## NbGe2 contact on AlSb (001)
r²SCAN results
interface energy: 1.29 J/m2